Simulation summary

Task: estimate the HSE06+BSE result for tetragonal GaPO4 in I-4, no. 82.
Answer: median optical transition energy 10.29 eV